MgThAsN in P4/nmm, temperature: 300, mass of: Th, mass: 124.0 | Boltzmann equation in the hybrid HSE06, with Th's mass set to 124 | off-diagonal share of the phonon thermal conductivity at room temperature in an HSE06 BTE calculation with the mass of one atomic species changed: 1.20 % | four-phonon scattering fraction for heat-carrying phonons at room temperature (BTE, HSE06, one element's mass changed): 7.0 % | phonon mean free path at 50% cumulative lattice thermal conductivity at room temperature (BTE, HSE06, one element's mass changed): 31.1 nm | a-axis lattice thermal conductivity at room temperature (BTE, HSE06, atomic mass of one element modified): 16.05 W/(m·K) | κ_L along b at room temperature (BTE, HSE06, one element's mass modified): 16.05 W/(m·K) | lattice thermal conductivity along the c axis at room temperature (BTE, HSE06) with the atomic mass of one element altered: 3.95 W/(m·K)
Cu2K2GeBr6 in C2/m | r2SCAN+rVV10 | electron effective mass along b: 0.32 m₀ | electron effective mass m_e* at 11° from c: 0.39 m₀ | effective mass of electrons at an angle of 11° to the normal of the (100) plane: 0.80 m₀